Fe2K3O4 (Fdd2), at 300 K; r2SCAN+U; median mean free path of heat carriers 7.1 nm; median speed of heat-carrying phonons 2.5 km/s; median phonon lifetime (heat-carrying modes) 2.8 ps
AlBBa2Pd6 (R-3m); r²SCAN; maximum ρλ over the transport axes 30.6 ×10⁻¹⁶ Ω m²
Cl2Cs (C2/m), on the lattice of CsBr2; r²SCAN; lowest optical phonon frequency at Γ (imaginary shown as negative) 22.28 cm^-1
Ir4Zn9Zr11 (Cmmm); r²SCAN; DOS at the Fermi level (SOC included) 0.48 per eV per atom; binding energy per atom relative to free atoms (SOC included) 4.71 eV atom⁻¹
BaCuSiTe3 (Pc); r2SCAN+rVV10; heat of formation -0.8 eV atom⁻¹
Cs2Fe2K4O5 (C2/m); r²SCAN; Néel point 21 K; MFA critical temperature Tc 389 K; TCW -396 K; spin wave (SW) bandwidth WSW 19 meV; highest magnon speed 11 km/s; minimum spin-wave velocity 2.7 km/s
AgNbO3 (Pm-3m); r²SCAN; m*_DOS (electrons) 1.8 m0; effective density of states in the conduction band at 300 K 6.1e+19 cm^-3; gap to the next-higher conduction band 0.85 eV; effective mass (holes) 1.9 m0; mh* (DOS) 4.0 m0; VB effective density of states at 300 K 2e+20 cm^-3
As2BaCuSn (C2/m); r2SCAN+rVV10; mean atoms-in-molecules (AIM) charge on Ba 1.32 e; mean atoms-in-molecules (AIM) charge on Cu 0.15 e; mean atoms-in-molecules (AIM) charge on Sn 0.33 e; mean atoms-in-molecules (AIM) charge on As -0.90 e
Y2O2S (C2/c), on the lattice of Bi2O2S; PBEsol; mean NN distance 2.396 Å; average distance from the Y site to its 3 nearest neighbors 2.285 Å
Al5GaRu6 (Immm); r²SCAN; real part of the dielectric function at 633 nm -4.0; Im(ε) at 633 nm 2.8
AlCuMn4Se8 (F-43m); r²SCAN; net spin moment 1.1 μB per atom
tantalum diselenide (TaSe2), two-dimensional structure; rVV10; workfunction 4.8 eV
BiLaO2Sc (Cmcm); r²SCAN; mean atoms-in-molecules (AIM) charge on La 1.94 e; mean atoms-in-molecules (AIM) charge on Bi -1.16 e; mean atoms-in-molecules (AIM) charge on Sc 1.97 e; mean atoms-in-molecules (AIM) charge on O -1.37 e
AlAu3Mg (Pmmm); r²SCAN; magnitude of the Al quadrupole coupling constant 2.40 MHz; highest nuclear quadrupole resonance frequency of aluminum 0.695 MHz
Am2Ba3CaO9 (P-3m1); r2SCAN shifted to the HSE06 gap; E_onset (direct absorption, α = 1/μm) 3.21 eV; calculated absorption onset energy minus bandgap 0.16 eV; direct optical absorption coefficient α at λ = 589 nm 0.00 per μm; ideal solar cell efficiency for a 0.5 μm thick absorber with direct absorption only 1.9 %
BaCuScTe3 (P21/m); r2SCAN+rVV10 shifted to the HSE06 gap; principal refractive index at 589 nm (axis inclined 36° to c) 3.17; refractive index n along [010] at λ = 589 nm 3.83; refractive index at 589 nm in a direction 52° from the a axis 4.16